## ScRhZn4 in F-43m
DFT-LDA results
birefringence (extraordinary less ordinary index): 0.000

## Ru3CrV2 in Cmmm, orthorhombic
r2SCAN meta-GGA results
field gradient Vzz (V): 0.66 ×10²¹ V/m²
field gradient's asymmetry (V): 0.55
quadrupole coupling size (V): 0.828 MHz
highest NQR line (V): 0.172 MHz
field gradient Vzz (Cr): -0.59 ×10²¹ V/m²
field gradient's asymmetry (Cr): 0.36

## RbSbBrF3 in P-1, triclinic
HSE06 hybrid DFT results
calculated band gap: 4.77 eV

## LaCa2SrS4 in P2/m, monoclinic
r2SCAN meta-GGA results
daylight through a 10 nm film: 93 %
width of hyperbolic range: 0.00 eV
mean interband ε2 from 800 to 2500 nm: 0.63

## H2Cl3 in Fdd2, orthorhombic
DFT-LDA results
volume: 16.9 Å³/atom

## ZnO–Ga2O3–WO3 glass (65.2 mol% ZnO, 12.4 mol% Ga2O3, 22.5 mol% WO3)
r²SCAN+rVV10 results
remark: a learned potential made the glass
Cahill-Pohl minimum thermal conductivity at 300 K: 0.76 W/(m K)
Cahill-Pohl minimum thermal conductivity at high temperature: 0.82 W/(m K)
longitudinal speed of sound: 3.95 km/s
transverse speed of sound: 2.11 km/s

## RuMoTi2 in P4/mmm, tetragonal
DFT (PBEsol) results
density of states within about 0.4 eV of the Fermi level: 0.838 states/eV per atom

## Nb3WMo2, (010) film, about 8 Å thick ({100} on the underlying tetragonal axes), with Re for the outermost Mo
r2SCAN meta-GGA results
work function: 3.87 eV

## Au2AgTlF8 in I-4, tetragonal
r2SCAN meta-GGA results
electron density of states mass: 6.8 m_e
effective density of conduction states at 300 K: 4.4e+20 per cm³
distance to the next conduction band: 0.88 eV
hole mass: 3.8 m_e
hole density of states mass: 14 m_e
effective density of valence states at 300 K: 1.3e+21 per cm³

## AgPt2Mg5 in Pbam, orthorhombic
r2SCAN meta-GGA results
unscreened plasma energy of free electrons: 5.58 eV
least unscreened plasma energy over polarisations: 5.36 eV
lowest plasmon: 10.68 eV
plasmonic quality −ε1/ε2 at 633 nm: 2.2
sunlight absorbed by an opaque piece: 20 %
daylight through a 10 nm film: 37 %

## Y(CH3ON)2(HCO2)3 in C2, monoclinic
r2SCAN meta-GGA results
energy above hull: 121 meV/atom
cohesive energy: 4.88 eV/atom
density: 2.11 g/cm³

## ScSe2 in C2/m, monoclinic
r²SCAN+SOC results
remark: The undoped crystal's own electrons and holes change the coefficient by 10 μV/K or more up to 10¹⁹ per cm³ at 600 K and up to 10¹⁹ at 900 K, and the second set's often at heavier doping and lower temperature too. Those values hang on the gap, and on giving electrons and holes the same relaxation time. r2SCAN usually makes a gap too narrow. HSE06 gives these bands a gap of 0.87 eV
undoped Seebeck coefficient (third, 300 K): -410 μV/K
undoped Seebeck coefficient (third, 600 K): -255 μV/K
undoped Seebeck coefficient (third, 900 K): -187 μV/K

## ZrPuK2S4 in P2/m, monoclinic
r2SCAN meta-GGA results
sizes of spin moments (with spin-orbit coupling, Pu): 4.68 μB
sizes of spin moments (with spin-orbit coupling, Zr): 0.35 μB

## Al3GaIn2Sb6 in C222, orthorhombic
SOGGA11-X results
calculated smallest direct gap: 2.578 eV

## SbO2F in Cc, Mo on Sb's site
r²SCAN with HSE06 band edges results
remark: further charges may be stable
unpaired electrons (charge +1): 0.00
unpaired electrons (charge 0): 1

## orthorhombic BiSbSe3
r²SCAN+rVV10 shifted to the HSE06 gap results
refractive index at 589 nm (along a): 4.33
refractive index at 589 nm (along b): 5.82
refractive index at 589 nm (along c): 5.13

## MnCuSrGe2 in I-4m2, tetragonal
HSE06 hybrid DFT results
bulk modulus: 66 GPa

## InCo2Nd in Pmma, orthorhombic
PBEsol+DMFT results
remark: doubtful: differences from other cells or methods may come from unequal k-meshes, smearings or other settings
mass enhancement of the quasiparticles: 1.850

## CsAsSe3 in P21, monoclinic, neutral As vacancy defect (VAs), in the arsenic-rich limit
r²SCAN+rVV10 results
formation energy: 1.26 eV

## Au2RhSc in P4/mmm, tetragonal
AM05 results
remark: without LO-TO splitting
highest zone-center phonon frequency: 245 cm-1

## InRb4AsCl12 in P4/mmm, tetragonal
HSE06 hybrid DFT results
calculated band gap with spin-orbit coupling: 1.58 eV

## Ga3Pd2Ba in Cmcm, orthorhombic
r2SCAN meta-GGA results
field gradient Vzz (Ba): -10.8 ×10²¹ V/m²
field gradient's asymmetry (Ba): 0.44
quadrupole coupling size (Ba): 61.5 MHz
highest NQR line (Ba): 31.7 MHz
field gradient Vzz (Pd): -4.19 ×10²¹ V/m²
field gradient's asymmetry (Pd): 0.60

## Pt3Ni4Ti in I4/mmm, tetragonal
r²SCAN+SOC results
orbital moments (spins along c, Ti): -0.004 μB
orbital moments (spins along c, Ni): 0.005 μB
orbital moments (spins along a, Ti): -0.001 μB
orbital moments (spins along a, Ni): -0.004 μB

## Nb3Er2Ge4 in Pnma, orthorhombic
r2SCAN meta-GGA results
mean Bader basin volume (Er): 15.7 Å³
mean Bader basin volume (Nb): 16.4 Å³
mean Bader basin volume (Ge): 21.6 Å³